Computed values

Crystal, Symmetry, Functional, Result
RbPH₂, C2/c, r2SCAN, unit cell volume 361.8 Å³; number of formula units Z 4; volume per atom 22.61 Å³
6H-barium ruthenate, -, PBEsol, cell volume 387.3 Å³; number of formula units Z 6
SnSe₂O₆, P2₁/c, LDA, volume of the unit cell 253.7 Å³; number of atoms in the cell 18; volume per atom 14.09 Å³
PtGaGe (platinum gallium germanide), F4̄3m, PBEsol, cell volume 211.2 Å³; number of formula units Z 4; volume per atom 17.60 Å³
M-fergusonite dysprosium tantalate, -, HSE06, unit cell volume (Z = 4) 293.0 Å³; volume per atom 12.21 Å³
In₄GaAs₅ (indium gallium arsenide), R3m, PBEsol, "cell volume V (hexagonal axes, 30 atoms) 814.4 Å³"
SrNiSi (strontium nickel silicide), P4/nmm, r²SCAN+rVV10, cell volume 138.7 Å³; number of atoms in the cell 6
orthorhombic yttrium trifluoride, Pnma, r2SCAN, cell volume V 191.5 Å³; number of atoms in the cell 16
intermetallic MgSn₂Bi₂, Cmc2₁, r2SCAN, conventional cell volume (Z = 4) 606.2 Å³; volume per atom 30.31 Å³
PbFe12O19, P63/mmc, PBEsol, volume of the conventional unit cell 590.7 Å³; number of formula units Z 2; volume per atom 9.230 Å³
wurtzite indium(III) antimonide, P6₃mc, PBEsol, unit cell volume (Z = 2) 138.6 Å³
Li2ZnGe, F-43m, r2SCAN, volume of the unit cell (16 atoms) 226.9 Å³